Computed values

Formula & Space group & System & Theory & Remark & Result \\
\hline
RbNa(N3)2 & Pnma & - & r2SCAN+rVV10 & - & calculated least direct gap 4.39 eV \\
Pb3CrO6 & P-1 & - & HSE06 hybrid DFT & - & formation energy -1.30 eV per atom \\
CuZn2GaS4 & I-42m & at 600 K & r2SCAN meta-GGA & - & lattice thermal conductivity (a) 6.8 W/(m K); lattice thermal conductivity (b) 6.8 W/(m K); lattice thermal conductivity (c) 7.2 W/(m K) \\
CrThS3 & Pnma & - & r2SCAN meta-GGA & - & elastic constant (C11) 119 GPa; elastic constant (C12) 73.1 GPa; elastic constant (C13) 52.0 GPa; elastic constant (C22) 155 GPa; elastic constant (C23) 55.9 GPa; elastic constant (C33) 100 GPa \\
Sc2NbMo2C4H & R-3m & - & DFT (PBEsol) & - & formation energy -0.44 eV per atom \\
NiWO4 & P2/c & - & r2SCAN+DMFT at 600 K & - & magnetic ions' share of the states at the poorer edge of the gap by DMFT, taken as 0 if there is no gap or a wide band sets it 7 % \\
Sc8PdGa2 & C2/m & - & r2SCAN meta-GGA & - & quadrupole coupling size (Ga) 15.7 MHz; highest NQR line (Ga) 7.94 MHz \\
LaCuOS & P4/nmm & holes & r2SCAN + spin-orbit coupling & - & Seebeck coefficient at 300 K (doping 1e+18 per cm³) 609 μV/K; Seebeck coefficient at 300 K (doping 1e+19 per cm³) 411 μV/K; Seebeck coefficient at 300 K (doping 1e+20 per cm³) 221 μV/K; Seebeck coefficient at 300 K (doping 1e+21 per cm³) 69 μV/K \\
Nb2NiSe2S4 & C2/m & holes & r2SCAN + spin-orbit coupling & The undoped crystal's own electrons and holes change the coefficient by 10 μV/K or more up to 10²¹ per cm³ at 300 K, up to 10²¹ at 600 K and up to 10²¹ at 900 K, and the second set's often at heavier doping and lower temperature too. Those values, of which some even have their sign reversed, hang on the overlap, and on giving electrons and holes the same relaxation time. r2SCAN can close a real gap. HSE06 gives these bands no gap & Seebeck coefficient at 600 K (doping 1e+18 per cm³) -13 μV/K; Seebeck coefficient at 600 K (doping 1e+19 per cm³) -13 μV/K; Seebeck coefficient at 600 K (doping 1e+20 per cm³) -14 μV/K; Seebeck coefficient at 600 K (doping 1e+21 per cm³) -27 μV/K \\
zinc-blende SiGe & F-43m & vacancy of Ge next to interstitial F, an ordered alloy & HSE06 hybrid DFT & v_Ge–F_i(+1) can rearrange into a lower defect; v_Ge–F_i can rearrange into a lower defect; v_Ge(0) can rearrange into a lower defect; F_i(+1) can rearrange into a lower defect; F_i can rearrange into a lower defect & binding energy (positive if they attract) (v_Ge(0) + F_i(+1) → v_Ge–F_i(+1)) 2.28 eV \\
Ba3Ti4Nb4O21 & C2/c & - & HSE06 hybrid DFT & - & calculated band gap 3.55 eV \\
Pd2Au2Ag3 & C2/m & (100) slab, 8.8-Å-thick slab & DFT (PBEsol) & - & surface energy 1.59 J/m² \\
CsK3Zn2Se4 & Cm & - & DFT-LDA & doubtful & hole mass (harmonic mean over directions) 1.322 m_e \\
V2W5Mo5 & C2/m & - & r2SCAN meta-GGA & - & unscreened plasma energy of free electrons 6.81 eV; least unscreened plasma energy over polarisations 6.46 eV; lowest plasmon 15.67 eV; plasmonic quality −ε1/ε2 at 633 nm 0.01; sunlight absorbed by an opaque piece 36 %; daylight through a 10 nm film 17 % \\
CaCoSi2O6 & C2/c & at 600 K & r2SCAN+U & - & frequency below which heat is carried (50%) 91 cm-1; frequency below which heat is carried (90%) 442 cm-1 \\
Ti3CoC & Cmcm & - & r2SCAN meta-GGA & metallic, and in good metals electrons carry most of the heat & bulk over shear modulus 1.88; longitudinal sound speed 7.31 km/s; transverse sound speed 4.08 km/s; mean sound speed 4.54 km/s; Debye temperature 574 K; minimum lattice thermal conductivity 1.6 W/(m K) \\
CsRb3KBaMg8Ga8(NO)F48·2H2O & P1 & - & r2SCAN meta-GGA & - & density 3.53 g/cm³; cohesive energy 4.43 eV/atom \\
Zr4AgAuN2 & Amm2 & - & r2SCAN meta-GGA & - & states at the Fermi level 0.29 per eV per atom \\
NbCoRhZn & F-43m & - & r2SCAN + spin-orbit coupling & - & orbital moments (spins along a, Co) 0.048 μB; orbital moments (spins along c, Co) 0.048 μB \\
PdSbO4 & Pnc2 & - & r2SCAN meta-GGA & - & resistivity times mean free path along worst axis 183 ×10⁻¹⁶ Ω m² \\
BePtS2 & P42/mmc & - & r2SCAN meta-GGA & - & formation energy -0.84 eV per atom \\
IrRh3 & Cmmm & - & DFT (PBEsol) & - & electron-phonon coupling constant λ 0.393; electrons' mean free path at 300 K 7.374 nm \\
Ni(BF4)2 & C2/c & - & r2SCAN+U+rVV10 & - & electron density of states mass 23 m_e; effective density of conduction states at 300 K 2.7e+21 per cm³; distance to the next conduction band of its spin 0.00 eV; distance to the conduction bottom of the other spin 2.49 eV; hole density of states mass 20 m_e; effective density of valence states at 300 K 2.2e+21 per cm³ \\
BaCaAu2 & P4/mmm & - & r2SCAN meta-GGA & - & interband ε2 (3 eV) 9.8; interband ε2 (5 eV) 4.9 \\